Simulation summary

[HSE06] diamond-cubic Ge (Fd-3m), Bi on Ge's site next to P on Ge's site: metastable (+/2+) double donor level above the valence band = 0.34 eV, metastable (+/2+) double donor level below the conduction band = 0.41 eV, metastable (0/+) donor level above the valence band = 0.22 eV, metastable (0/+) donor level below the conduction band = 0.53 eV
[r2SCAN+rVV10] Ba2InTiS5 (Cmc21): spacing between the uppermost valence band and the next one of like spin = 1.42 eV
[r2SCAN] K3CrO3F3 (R3): E above hull = 71 meV atom⁻¹, cohesive energy = 4.16 eV atom⁻¹, volumetric mass density = 2.86 g/cm³
[HSE06] wurtzite beryllia (P6_3mc), B on the Be site (remark: shallow levels aren't counted): maximum stable charge = 1 e
[r2SCAN+rVV10] cubic AlGa3Sb4 (P-43m), at 300 K: median heat-carrier MFP = 940 nm, thermal-conductivity-weighted median phonon group velocity = 2.4 km/s, κ-weighted median phonon relaxation time = 460 ps
[LDA] tetragonal PbIn2F4 (I4/mmm), ultrathin sheet, 3 layers: cleavage energy Ecl = 0.5 J/m^2
[r2SCAN] tetragonal ZnIr2Ta (I4/mmm): quadrupole asymmetry parameter for tantalum = 0.00, Vzz(Zn) = 0.16 ×10²¹ V/m², quadrupole asymmetry parameter for zinc = 0.00
[r2SCAN] K6CdTe4 (P63mc): lattice parameter a = 11.10 Å, c = 8.374 Å